According to HSE06, a substitutional chlorine impurity at the oxygen site (Cl_O) in a-La₂Hf₂O₇ (site average) (remark: this method failed its lab check; a learned potential made the glass; only 1 of 6 sites gave a value) has an effective Hubbard U in charge state 0 of -0.22 eV.

At the HSE06 level, a substitutional palladium impurity at the silicon site (Pd_Si) in a-SiN₁.₃₃₃ (site average) (remark: this method failed its lab check in oxides; a learned potential made the glass) shows an effective Hubbard U in charge state -2 of 1.48 eV.

At the HSE06 level, an interstitial aluminum atom (Alᵢ) in a-Sc₂O₃ (site average) (remark: this method failed its lab check; a learned potential made the glass; only 2 of 5 sites gave a value) shows an effective Hubbard U in charge state +2 of -1.17 eV.